Compound  Symmetry  Theory  Unit-cell volume [Å³]  Number of formula units Z
ZrGe2  Cmcm  r2SCAN+rVV10  217.0  4
Ca2LaS3  P-3m1  MS-B86bl  146.9  1